Calculated properties

m-hafnium oxide, Sr-for-Hf substitution complexed with a Ca-for-Hf substitution
functional: r2SCAN meta-GGA
association energy (Ca_Hf[2-] + Sr_Hf[2-] → (Ca_Hf-Sr_Hf)[4-], > 0 is attractive): -0.77 eV

zinc-blende InP (F-43m), Be on In's site next to Sn on In's site
functional: HSE06 hybrid DFT
association energy (Be_In[1-] + Sn_In[1+] → (Be_In-Sn_In)[0], > 0 is attractive): 0.28 eV

alpha-quartz silica (P3₂21, trigonal), Si vacancy complexed with an As-for-Si substitution
functional: PBE0
association energy (As_Si[1+] + V_Si[1-] → (As_Si-V_Si)[0], > 0 is attractive): 2.75 eV

Si (silicon), interstitial Cr atom complexed with a substitutional Au atom
functional: r2SCAN meta-GGA
association energy (Au_Si[0] + Crᵢ[1+] → (Au_Si-Crᵢ)[1+], > 0 is attractive): 1.08 eV
association energy (Au_Si[1-] + Crᵢ[1+] → (Au_Si-Crᵢ)[0], > 0 is attractive): 1.47 eV
association energy (Au_Si[1-] + Crᵢ[0] → (Au_Si-Crᵢ)[1-], > 0 is attractive): 1.38 eV

cubic calcium fluoride, Y-for-Ca substitution complexed with a La-for-Ca substitution
functional: HSE06 hybrid DFT
remark: the host may rearrange around La_Ca–Y_Ca(-1); the host may rearrange around Y_Ca(-1)
association energy (La_Ca[0] + Y_Ca[1-] → (La_Ca-Y_Ca)[1-], > 0 is attractive): 1.23 eV

HfZrO₄ (HZO) (Pc, monoclinic), Ti-for-Hf substitution complexed with a Mg-for-Hf substitution, chemically ordered alloy
functional: HSE06 hybrid DFT
remark: the host may rearrange around Mg_Hf(0)
association energy (Mg_Hf[0] + Ti_Hf[0] → (Mg_Hf-Ti_Hf)[0], > 0 is attractive): 0.37 eV

zinc-blende GeSi, Ga-for-Si substitution complexed with an As-for-Si substitution, chemically ordered alloy
functional: r2SCAN meta-GGA
remark: As_Si–Ga_Si(0) can rearrange into a lower defect
association energy (As_Si[1+] + Ga_Si[1-] → (As_Si-Ga_Si)[0], > 0 is attractive): 0.29 eV

monoclinic gallium oxide, Zr-for-Ga substitution complexed with a C-for-O substitution
functional: r2SCAN meta-GGA
association energy (C_O[0] + Zr_Ga[1+] → (C_O-Zr_Ga)[1+], > 0 is attractive): -0.39 eV
association energy (C_O[2-] + Zr_Ga[1+] → (C_O-Zr_Ga)[1-], > 0 is attractive): 0.72 eV

α-alumina, Al vacancy complexed with a C-for-Al substitution
functional: r2SCAN meta-GGA
remark: the host may rearrange around v_Al(+1); v_Al can rearrange into a lower defect
association energy (C_Al[1+] + V_Al[1+] → (C_Al-V_Al)[2+], > 0 is attractive): 1.47 eV

bixbyite In2O3 (Ia-3), vacancy of O next to interstitial H
functional: HSE06 hybrid DFT
remark: the atom fills the vacancy
association energy (V_O[1+] + Hᵢ[1+] + e⁻ → (V_O-Hᵢ)[1+], > 0 is attractive): 0.54 eV

monoclinic ZrO2 (P21/c), Sc on Zr's site next to Y on Zr's site
functional: PBE0
remark: the host may rearrange around Sc_Zr–Y_Zr(0)
association energy (Sc_Zr[0] + Y_Zr[0] → (Sc_Zr-Y_Zr)[0], > 0 is attractive): 1.36 eV

4H-SiC (P63mc), Mg on Si's site next to S on C's site
functional: HSE06 hybrid DFT
association energy (Fermi level at the valence band maximum, > 0 is attractive): 0.84 eV
association energy (Fermi level in the middle of the gap, > 0 is attractive): 2.62 eV
association energy (Fermi level at the conduction band minimum, > 0 is attractive): 1.68 eV
association energy (neutral pair from neutral constituents, > 0 is attractive): 6.12 eV

ZnO (zinc oxide), Sn-for-Zn substitution complexed with an Al-for-Zn substitution
functional: PBE0
association energy (Al_Zn[1+] + Sn_Zn[2+] → (Al_Zn-Sn_Zn)[3+], > 0 is attractive): -0.78 eV

hexagonal La2O3 (P-3m1), Ge on La's site next to N on O's site
functional: r2SCAN meta-GGA
remark: Ge_La–N_O(+5) may not be converged; N_O(+4) may not be converged
association energy (Ge_La[1+] + N_O[4+] → (Ge_La-N_O)[5+], > 0 is attractive): 0.52 eV